Simulation summary

orthorhombic ScIn5Al6O18 in Pmc21 by HSE06 -> net magnetic moment μ 0.0 μB per atom
monoclinic Ba2Ni(BO3)2 in C2/m by r2SCAN+U -> Pugh's ductility index (B/G) 3.38, vl 4.99 km s⁻¹, transverse sound velocity 2.30 km s⁻¹, mean sound speed 2.59 km s⁻¹, TD 333 K, κL,min 1.0 W/(m·K)
trigonal CaPbCdF6 in P-3m1 by GLLB-SC -> calculated difference between the direct and fundamental band gaps (GLLB-SC) 0.58 eV
Ca2Ni6P3 in P-62m by r2SCAN -> volume per atom 14 Å³/atom
SiC, N migration by the vacancy mechanism, 4H, on Si's site, paired with a vacancy of Si, charge +1 by RPA+ on HSE06's orbitals (remark: In r2SCAN a form with the empty site further from the guest, or the host further rearranged, lies up to 0.9 eV below the lowest compact form; In r2SCAN the search met a form with two or more host atoms on other elements' sites, 7.3 eV under the path's top; The program warned of excitonic_instability at the lowest form or on the highest hop, so an electronic state may not be the lowest; At the highest saddle the closed shell isn't the lowest electronic state; In earlier runs, with structures that HSE06 relaxed itself, its barrier was 7.64 eV, so r2SCAN's may not suit this or the later methods; HSE06's gap at that k-point is only 0.31 eV in one structure, and the RPA is unsure at small gaps; The program warned of excitonic_instability and gap_may_close; this method missed its lab check) -> (0 0 1) in-plane migration barrier 6.62 eV
rhombohedral Mn3PtS8 in R-3m, isolated sheet, 2 layers by HSE06 -> calculated band-gap energy 0.7 eV
monoclinic K2B2Se7 in C2/c by r2SCAN+rVV10 -> phonon cut-off frequency ν_max 669 1/cm, phonon band center 220 1/cm, Debye characteristic temperature from the first moment of the phonon spectrum 423 K, largest gap in the phonon spectrum 278 1/cm, phonon zero-point energy EZP 41.0 meV/atom, specific heat capacity at constant volume cV (T = 298 K) 0.369 J/(g K)
Na2Cr2O7 in P-1 by r2SCAN -> E_hull 0.0 meV/atom, cohesive energy of the solid 4.59 eV/atom, crystallographic density Dx 2.79 g/cc
orthorhombic Co4CN in Fdd2 by PBEsol+DMFT -> max. long-lived d moment (PM state) 0.246 μ_B, instantaneous d-shell moment (maximum over sites) 1.506 μ_B, mass enhancement factor 1.568
trigonal Hf2MoSiC4 in P3m1, +1.5% uniaxial strain along [1-100] by r2SCAN-L -> electronic density of states near the Fermi level (within about 0.2 eV) 0.299 states/eV per atom, strain-induced change in total energy 1.696 meV/atom, longitudinal stress in uniaxial tension (+) or compression (−) 2.765 GPa
tetragonal Zr3Fe2Cu in P4/mmm by PBEsol -> volume per atom 16 Å³/atom
tetragonal NaGdTe4 in P4/nbm by r2SCAN+rVV10 -> Néel temperature 3.4 K, magnetic ordering temperature in the mean-field approximation 8.4 K, TCW -17 K, spin-wave bandwidth 0.94 meV, speed of the fastest magnons 0.68 km s⁻¹
triclinic Na4PuO4(OH)3·2H2O in P-1 by r2SCAN -> electron effective mass me* at 14° from a 30 m0
Sc2InAlN4 in P4mm by r2SCAN (remark: without LO-TO splitting) -> ω_max(Γ) 764 1/cm
Rb2UI5Cl in I4mm by r2SCAN+U -> size of the spin moment per uranium atom with spin-orbit interaction included 1.78 μ_B
tetragonal BaTiN2 in P4/nmm by r2SCAN -> density-of-states mass of conduction electrons 1.1 m0, conduction band effective density of states Nc at room temperature 2.7e+19 cm^-3, energy distance from the lowest conduction band to the next 0.78 eV, effective mass (holes) 0.89 m0, mh* (DOS) 5.1 m0, valence-band effective DOS at room temperature 2.9e+20 cm^-3
monoclinic TaNi2Pt8 in C2/m by r2SCAN -> (ρλ)_max (worst transport axis) 17.4 ×10⁻¹⁶ Ω m², degree of spin polarization of the current 9 %
tetragonal Hf2Ge in I4/mcm, Lu_Hf, 1 in 16 by r2SCAN -> substitution energy 0.4 eV
monoclinic Ag2Sn3Se4 in C2/m by r2SCAN+rVV10 -> n(Ag 4d) per atom summed over filled states 9.8, centre of gravity of the occupied Ag 4d states with respect to the top of the valence band -4.21 eV, n(Sn 5s) per atom summed over filled states 1.9, centre of gravity of the occupied Sn 5s states with respect to the top of the valence band -6.01 eV, n(Sn 5p) per atom summed over filled states 1.7, n(Se 4p) per atom summed over filled states 4.6
ZrS2Br2, Cl_Br in a sheet, 6.25% Cl by WC (remark: doubtful: the result may have an error that comes from the set-up or the analysis) -> electron affinity (EA) 4.6 eV
realgar (As4S4) in P21/c, (10-1) surface by r2SCAN+rVV10 -> E_surf 0.2 J/m2
orthorhombic CaPbTi2O6 in Pmc21 by r2SCAN with the gap of HSE06, with independent particles -> film extinction coefficient at 633 nm 0.00, real part of the film's complex refractive index at 633 nm 2.44
α-FeSi2/ZnS(001) by r2SCAN with HSE06 band edges (remark: this method failed a lab check: a barrier's change between two contacts on one III–V crystal; this method failed a lab check: a barrier's change between two nitrides or other such compounds on Si or Ge) -> Schottky barrier height for electrons 1.48 eV, Schottky barrier height for holes 1.88 eV
columbite-type magnesium metavanadate by r2SCAN -> percent expansion of the a axis for 1% volume expansion 0.30, percent change in lattice parameter b per 1% change in volume 0.43, Δc/c (%) per 1% ΔV/V 0.27
MgHg4S2Se3 in R3m, -1.5% biaxial strain in the (0001) plane by PBEsol -> volume per atom 27 Å³/atom
orthorhombic LiBa3RuNb4O15(001) slab in Pmc21 by r2SCAN -> E_surf 0.9 J/m2
monoclinic Cs3KAg2Sb2 in Pm by PBEsol (remark: doubtful) -> low-frequency dielectric constant 12
Sc5RuAl4 in P4/mmm, (100) surface, ending in 5 Sc over RuAl4 by r2SCAN -> work function φ 3.3 eV
trigonal LiBiH6 in P312 by PBEsol -> electronic density of states near the Fermi level (within about 0.2 eV) 0.144 states/eV per atom, C11 32.23 GPa, C12 14.72 GPa, C13 12.54 GPa, C33 31.07 GPa, C44 1.37 GPa
triclinic C14H12Co3N2O12 in P-1 by r2SCAN+rVV10 -> C24 -3.8 GPa, C25 -1.8 GPa, C26 4.6 GPa, C34 -16.1 GPa, C35 -12.2 GPa, C36 3.8 GPa
MgZrIrIn in F-43m, -1.5% biaxial strain in the (001) plane by PET-OMat-S (machine-learned potential) (remark: without LO-TO splitting) -> ω_max(Γ) 288 1/cm
ScRh3Al2 in P-3m1 by r2SCAN -> DOS(EF) 0.17 per eV per atom